Calculated properties

Task: estimate the HSE06+D3 result for Li2GaAlTe4 (I-4).
Answer: unit cell volume (16 atoms) 447.2 Å³

Q: What does r²SCAN give for Mg3N2 (Pn-3m)?
A: The unit cell volume is 125.4 Å³ and the number of formula units Z is 2.

Task: estimate the PBEsol result for GaB3N4 (Cm).
Answer: unit cell volume (Z = 2) 114.9 Å³ and volume per atom 7.183 Å³

Task: estimate the PET-MAD-S 1.6+D3(BJ) (machine-learned potential) result for SnSi2O6 (C222).
Answer: unit cell volume 289.0 Å³ and number of atoms in the cell 18

Q: What does r²SCAN give for PuNi3-type YNi3?
A: The unit cell volume (hexagonal axes) is 508.5 Å³, the number of atoms in the cell is 36 and the volume per atom is 14.12 Å³.

Task: estimate the SevenNet-l3i5 (machine-learned potential) result for Mg2Cd3Co3O8 (Pm) (remark: not the ground state).
Answer: unit cell volume 224.0 Å³, number of formula units Z 1 and volume per atom 14.00 Å³

Task: estimate the r²SCAN result for Sc3Ni3SiAs2 (P-62m).
Answer: unit cell volume (Z = 1) 133.8 Å³

Task: estimate the revTPSS result for kesterite copper zinc germanium sulfide.
Answer: unit cell volume 298.6 Å³ and number of atoms in the cell 16